First-principles data

Cu3F12K4Na (Im-3m) by r2SCAN meta-GGA => maximum spin moment within an atomic sphere 1.04 Bohr magnetons
AgInxGa1−xSe2 (x = 0.75) (I-42d), substitutionally disordered alloy by HSE06 hybrid DFT => computed band gap including spin-orbit coupling 0.99 eV, computed bandgap bowing coefficient b 0.13 eV
Ir3La2Si4Ti (P-4m2) by r2SCAN meta-GGA => occupation n_5d per La atom 2.2, centre of gravity of the occupied La 5d states with respect to the Fermi energy -2.83 eV, occupation n_4f per La atom 0.2, centre of gravity of the occupied La 4f states with respect to the Fermi energy -1.83 eV, occupation n_3d per Ti atom 2.9, centre of gravity of the occupied Ti 3d states with respect to the Fermi energy -1.67 eV
zinc-blende cadmium selenide (F-43m), point defect N_Se, in the growth that favours it most by r²SCAN+rVV10 with HSE06 band edges (remark: further charges may be stable) => defect formation energy of the +3 charge state for E_F at the valence band edge 4.15 eV, defect formation energy of the +2 charge state for E_F at the valence band edge 3.86 eV, defect formation energy of the +1 charge state for E_F at the valence band edge 3.98 eV, defect formation energy of the 0 charge state for E_F at the valence band edge 3.68 eV, defect formation energy of the -1 charge state for E_F at the valence band edge 3.80 eV
Be2Pd (Fd-3m) by GGA-PBEsol => volume per atom 10 A^3/atom
MoO12Sr4Ti3 (C2/m) by r²SCAN+U => distance to the convex hull 7 meV per atom, ρ 5.32 g cm⁻³
CaPd6Ag6 (Immm) by r2SCAN meta-GGA => occupation n_4d per Pd atom 9.5, centre of gravity of the occupied Pd 4d states with respect to the Fermi energy -2.39 eV, occupation n_4d per Ag atom 9.9, centre of gravity of the occupied Ag 4d states with respect to the Fermi energy -4.45 eV
PaOAt3 (C2/m) by r²SCAN+rVV10 => occupation n_6d per Pa atom 2.0, centroid of the occupied Pa 6d PDOS (E_VBM = 0) -3.60 eV, occupation n_5f per Pa atom 1.6, centroid of the occupied Pa 5f PDOS (E_VBM = 0) -2.20 eV, occupation n_2p per O atom 4.5, centroid of the occupied O 2p PDOS (E_VBM = 0) -5.23 eV